Calculated properties

compound & symmetry & theory & conduction-band density-of-states effective mass [m₀] & effective density of states at the conduction band edge at 300 K [cm^-3] & energy difference between the first and second conduction bands [eV] & hole mass [m₀] & density of states effective mass of holes [m₀] & Nv at 300 K [cm^-3] \\
\hline
ordered W0.5Mo0.5SeS & #164 & r²SCAN+rVV10 & 1.5 & 4.8e+19 & 0.00 & 0.89 & 0.83 & 1.9e+19 \\